When Y3PdZn3Si2 [P-62m] is calculated with r²SCAN, the superconducting gap Δ is 0.071 meV, the superconducting London penetration depth is 83 nm, the coherence length ξ is 730 nm, the electronic specific heat coefficient γ including electron-phonon enhancement is 15 mJ/(K² mol of formula units), the N(EF) for both spins is 0.48 per eV per atom and the intraband plasma frequency Ωp is 2.9 eV. We ran PBEsol + SOC on Ba2BiSb2 [Immm] and found that its superconducting gap Δ is 0.51 meV, its relative spread of SC gap values is 53 %, its superconducting London penetration depth is 80 nm, its coherence length ξ is 140 nm, its electronic specific heat coefficient γ including electron-phonon enhancement is 8.8 mJ/(K² mol of formula units) and its N(EF) for both spins is 0.41 per eV per atom. When La2Ir2Cu [Immm] is calculated with r²SCAN, the superconducting gap Δ is 0.25 meV, the relative spread of SC gap values is 79 %, the superconducting London penetration depth is 62 nm, the coherence length ξ is 250 nm, the electronic specific heat coefficient γ including electron-phonon enhancement is 11 mJ/(K² mol of formula units) and the N(EF) for both spins is 0.56 per eV per atom. When Mo4Ni2C [Fd-3m] is calculated with r²SCAN, the superconducting gap Δ is 0.56 meV, the relative spread of SC gap values is 40 %, the superconducting London penetration depth is 68 nm, the coherence length ξ is 76 nm, the electronic specific heat coefficient γ including electron-phonon enhancement is 16 mJ/(K² mol of formula units) and the N(EF) for both spins is 0.62 per eV per atom.